Computed values

r2SCAN+D4 run on HfNI [R-3m] finished: crystal density = 8.47 g/cm³, E_hull (compound itself excluded from the hull) = 53 meV per atom
r2SCAN+rVV10 run on RbCu2TaTe4 [Ama2] finished: crystal density = 6.08 g/cm³, E_hull (compound itself excluded from the hull) = -8 meV per atom, atomisation energy per atom = 3.96 eV/atom
r²SCAN run on Mg2NBr [P-3m1] finished: crystal density = 3.23 g/cm³, atomisation energy per atom = 3.33 eV/atom
r²SCAN run on Ba2AlOsO6 [Fm-3m] finished: crystal density = 7.88 g/cm³, atomisation energy per atom = 5.83 eV/atom
GGA-PBEsol run on Zr4RhCu [I422] finished: crystal density = 7.87 g/cm³, DOS(EF) = 1.19 per eV per atom
r²SCAN run on Nd3TaO7 [Cmc21] finished: crystal density = 7.54 g/cm³, E_hull (compound itself excluded from the hull) = -35 meV per atom
r2SCAN+rVV10 run on beta-caesium tin iodide finished: crystal density = 4.57 g/cm³, E_hull (compound itself excluded from the hull) = 20 meV per atom, atomisation energy per atom = 2.77 eV/atom
r2SCAN+rVV10 run on Cs2LiScCl6 [P-3m1] finished: crystal density = 3.22 g/cm³, E_hull (compound itself excluded from the hull) = 6 meV per atom, atomisation energy per atom = 3.99 eV/atom